First-principles data

Compound & Space group & Theory & Result \\
\hline
Ge2TeSe & R3m & rev-vdW-DF2 & unit cell volume (hexagonal axes) 304.8 Å³; number of atoms in the cell 12; volume per atom 25.40 Å³ \\
Ni3Pt6WMo2 & Cmmm & DFT-HSE06 & unit-cell volume 334.9 Å³; number of atoms in the cell 24 \\
Ni2RuSi6 & Immm & optB86b-vdW & volume of the unit cell (Z = 2) 249.2 Å³ \\
Pd3Pt4Si & I4/mmm & HSEsol & volume of the unit cell 227.8 Å³; number of atoms in the cell 16 \\